DFT results

tetragonal gadolinium orthovanadate (GdVO₄) [#141] by DFT-HSE06 → unit cell volume (Z = 4) 329.8 Å³
orthorhombic CsCuHfTe₃ [#63] by r2SCAN+rVV10 → cell volume (24 atoms) 757.9 Å³
trigonal Cu₂Ag₇ [#162] by EAM (force field) → unit cell volume 144.1 Å³, number of formula units Z 1
hexagonal Sc₃NiCu₂Al₃ [#189] by AM05 → cell volume 143.9 Å³, number of formula units Z 1
hexagonal KIBr₂ [#194] by DFT-PBEsol → unit-cell volume (8 atoms) 385.1 Å³
tetragonal NbPt₂ [#139] by rev-vdW-DF2 → cell volume V (Z = 2) 97.86 Å³, volume per atom 16.31 Å³
orthorhombic Sr₂W₂N₅ [#46] by DFT-HSE06 → unit-cell volume 522.4 Å³, number of formula units Z 4, volume per atom 14.51 Å³
InAlN2 [P3m1] by SCAN → conventional cell volume 51.49 Å³, number of formula units Z 1
cubic NiPd₅Se₈ [#216] by DFT-r2SCAN → unit cell volume (Z = 4) 1137 Å³
HgTe [P3221] by DFT-PBE → unit-cell volume (6 atoms) 202.8 Å³
monoclinic C₅FeSe₅ [#15] by r2SCAN+rVV10 → unit-cell volume (44 atoms) 1082 Å³
monoclinic ZrTa₃H₄ [#10] by DFT-r2SCAN → volume of the unit cell 85.84 Å³, number of formula units Z 1
xenotime-type scandium(III) phosphate by BLYP → cell volume V (24 atoms) 265.0 Å³
triclinic C₁₂H₈Br₂CuN₄ [#2] by rVV10 → unit cell volume (27 atoms) 321.7 Å³
monoclinic Nb₆C₃N₂ [#12] by DFT-HSE06 → unit cell volume (22 atoms) 258.3 Å³, volume per atom 11.74 Å³
monoclinic YScBr₃ [#12] by HSE06+D3 → cell volume V (Z = 4) 540.8 Å³
monoclinic MgHg₄STe₂Se₂ [#6] by DFT-PBEsol → cell volume V 600.0 Å³, number of formula units Z 2
monoclinic CaZn₃W₄O₁₆ [#3] by DFT-PBEsol → unit cell volume 273.4 Å³, number of formula units Z 1
CaHgAs [P-1] by N12 → cell volume V 149.5 Å³, number of atoms in the cell 6, volume per atom 24.92 Å³
WCoPt [Imm2] by DFT-HSE06 → cell volume V 80.94 Å³, number of atoms in the cell 6, volume per atom 13.49 Å³
tetragonal PbCaTe₂ [#123] by DFT-PBEsol → volume of the unit cell 129.7 Å³, number of formula units Z 1, volume per atom 32.42 Å³
tetragonal CoPdCu₂N [#123] by DFT (LDA) → cell volume V 53.18 Å³, number of formula units Z 1
orthorhombic NaBaP₃O₉ [#19] by revPBE → unit cell volume (56 atoms) 872.5 Å³
cubic CsPbBr3 [Pm-3m] by DFT-r2SCAN → cell volume V (Z = 1) 208.9 Å³, volume per atom 41.78 Å³
monoclinic ordered HgSe₀.₇₅S₀.₂₅ [#6] by PET-OMat-S+D3(BJ) (machine-learned potential) → conventional cell volume (8 atoms) 208.0 Å³, volume per atom 26.01 Å³
cubic copper(II) sulphide (CuS) [#216] by DFT-r2SCAN → volume of the conventional unit cell (Z = 4) 138.4 Å³
monoclinic SnGe₇Se₄Te₄ [#6] by r2SCAN+rVV10 → unit-cell volume 424.6 Å³, number of formula units Z 1
rhombohedral RbPd₂S₃ [#166] by DFT-r2SCAN → volume of the unit cell (hexagonal axes) 866.5 Å³, number of atoms in the cell 36, volume per atom 24.07 Å³
rhombohedral dichromium tritelluride (Cr₂Te₃) [#148] by DFT (LDA) → unit cell volume (hexagonal axes) 653.3 Å³, number of atoms in the cell 30
monoclinic HfZr₃B₄ [#8] by HSEsol → cell volume 209.6 Å³, number of formula units Z 2
K4Fe2O5 [P21/c] by DFT-r2SCAN → volume of the unit cell (44 atoms) 736.6 Å³
BaIn2 [Imma] by DFT-r2SCAN → unit cell volume 391.3 Å³, number of atoms in the cell 12